Simulation summary

compound, space group, case, method, remark, result
HfS2(0001) with a SrSn(001) overlayer, -, -, r2SCAN+rVV10 with HSE06 band edges, this method failed a lab check: a barrier's change between two metals on one substrate, electron Schottky barrier 0.23 eV; hole Schottky barrier 1.62 eV
ZnZrF6, R-3, 300 K, r2SCAN, -, lattice thermal conductivity along the a axis 2.5 W/(m K); lattice thermal conductivity κ_l in the b direction 2.5 W/(m K); c-axis lattice thermal conductivity 3.4 W/(m K)
Mn2NbSe6, C2/m, -, r2SCAN+rVV10, -, averaged Mn self-IFC 144 N/m; averaged Nb self-IFC 99 N/m; averaged Se self-IFC 105 N/m
V12Al3Sb, Pmmm, -, r2SCAN, -, per-atom electron population of the occupied V(3d) states 4.0; normalized first moment of the occupied V 3d projected density of states about E_F -1.41 eV; per-atom electron population of the occupied Al(3p) states 2.6; normalized first moment of the occupied Al 3p projected density of states about E_F -2.56 eV; per-atom electron population of the occupied Sb(5s) states 1.4; normalized first moment of the occupied Sb 5s projected density of states about E_F -10.97 eV
Mg4TeSe3, Pm-3m, (111) in-plane biaxial strain of -1%, r2SCAN, -, mean atomic volume 22 Å^3/atom
FeAsP, P2/m, -, r2SCAN, -, per-atom electron population of the occupied P(3p) states 3.4; occupied P 3p band centre relative to the VBM -3.74 eV
Sn6PSe3S2, C2/m, -, r2SCAN+rVV10, -, ε_2 at 3 eV excluding the intraband (Drude) term 18; ε_2 at 5 eV excluding the intraband (Drude) term 5.2
AlB2-type ZrB2, -, (10-10) in-plane biaxial strain of +1%, MACE-MPA-0 (machine-learned potential), -, wavenumber of the lowest-lying optical phonon at the Brillouin zone centre (negative if imaginary) 393.5 cm^-1
Pt3TeSSe4, Cm, -, rVV10, -, mean atomic volume 22 Å^3/atom
TlYOSe, P4/nmm, -, r2SCAN+rVV10 shifted to the HSE06 gap, -, calculated excess of the optical onset over the energy gap 0.68 eV; lowest photon energy with direct absorption coefficient α_dir ≥ 10 μm⁻¹ 2.48 eV; direct contribution to the absorption coefficient at 589 nm 4.6 per μm; η_max of an ideal 0.5 μm thick solar cell (direct transitions only) 16.2 %
AgBiMo2O8, I-4, -, r2SCAN, -, energy above the convex hull 0.0 meV atom⁻¹; E_coh 5.03 eV per atom; volumetric mass density 6.59 g/cm^3; energy of formation including the spin-orbit interaction -1.717 eV per atom
BiNiIn2S6, P21/m, -, HSE06, -, calculated bandgap energy 1.1 eV
K2Te2O5, P21/c, 300 K, r2SCAN, -, phonon thermal conductivity (κ_ph) 1.1 W/(m K); isotopically pure κ_ph 1.1 W/(m K); κ_L at 100 nm grain size 1.0 W/(m K); phononic thermal diffusivity 0.60 mm²/s; ρc_v 1.91 MJ/(m³ K); anharmonic phonon line width in % of frequency (heat-capacity-weighted average) 4.0
Li3YI6, C2, -, r2SCAN shifted to the HSE06 gap+SOC, -, n(0) 2.03; ε_∞ 4.13; 589 nm refractive index 2.11; double refraction at long wavelengths 0.016; birefringence at 589 nm 0.020; Abbe number V_d 19
TaCl3Br, Immm, "Se substituting for Br, 1 in 8", HSE06+D3(BJ), -, calculated largest spacing between adjacent energy levels near the Fermi level 1.559 eV; calculated energy separation between the highest filled and lowest empty states 1.559 eV; total spin moment per cell 1 μB; max. atomic spin moment m_s 0.367 μB
6H-SiC(0001)/BaSi6 interface, -, -, r2SCAN with HSE06 band edges, this method failed its lab check, electron Schottky barrier 0.63 eV; hole Schottky barrier 2.28 eV